{"formula": "triclinic BiV5O10", "sg": "P1", "xc": "r2SCAN+U", "CBM effective mass [mₑ]": 16.00}
{"formula": "Fe2VBr8", "sg": "C2/m", "xc": "r2SCAN+U+rVV10", "CBM effective mass [mₑ]": 15.00}
{"formula": "tetragonal PbLaS2F", "sg": "P4/nmm", "xc": "DFT (r2SCAN)", "CBM effective mass [mₑ]": 0.49}
{"formula": "rhombohedral YSiO", "sg": "R-3m", "xc": "DFT (r2SCAN)", "remark": "doubtful", "CBM effective mass [mₑ]": 0.78}
{"formula": "monoclinic Ba2Mn(BO3)2", "sg": "C2/m", "xc": "r2SCAN+U", "CBM effective mass [mₑ]": 1.10}
{"formula": "spinel HgAl2Se4", "xc": "DFT (r2SCAN)", "CBM effective mass [mₑ]": 0.08}
{"formula": "cubic Ca3PI3", "sg": "I4132", "xc": "r2SCAN+rVV10", "CBM effective mass [mₑ]": 0.61}
{"formula": "C14H18O3", "sg": "P21", "xc": "r2SCAN+rVV10", "CBM effective mass [mₑ]": 10.00}
{"formula": "triclinic niobium oxide trifluoride (NbOF3)", "sg": "P-1", "xc": "r2SCAN+rVV10", "CBM effective mass [mₑ]": 4.10}
{"formula": "NiSn3F9", "sg": "Cc", "xc": "r2SCAN+U", "CBM effective mass [mₑ]": 1.60}
{"formula": "SrSeO4", "sg": "P21/c", "xc": "DFT (r2SCAN)", "CBM effective mass [mₑ]": 0.56}
{"formula": "orthorhombic lithium metaantimonate (LiSbO3)", "sg": "Pnna", "xc": "r2SCAN+rVV10, without spin-orbit coupling, over all directions", "CBM effective mass [mₑ]": 0.44}
{"formula": "monoclinic SrGeSe3", "sg": "P21/c", "xc": "r2SCAN+rVV10", "CBM effective mass [mₑ]": 0.14}
{"formula": "monoclinic Na2ErScTe4", "sg": "P2/m", "xc": "r2SCAN+rVV10", "CBM effective mass [mₑ]": 0.63}
{"formula": "orthorhombic CsNb4Cl11", "sg": "Pmma", "xc": "DFT (r2SCAN)", "CBM effective mass [mₑ]": 3.90}
{"formula": "TlFe2PdCl8", "sg": "C2/m", "xc": "r2SCAN+U+rVV10", "CBM effective mass [mₑ]": 7.60}